| Formula | Space group | Functional | Result |
|---|---|---|---|
| Mg₂ZrIn₃ | Cmmm, No. 65 | DFT-r2SCAN | work of adhesion to MgO(001) by r2SCAN 0.53 J/m²; energy of the interface with MgO(001) by r2SCAN 1.39 J/m²; wetting ratio with MgO(001) by r2SCAN 0.32 |
| ScTe4 | P4/mcc | DFT-r2SCAN | work of adhesion to MgO(001) by r2SCAN 0.08 J/m² |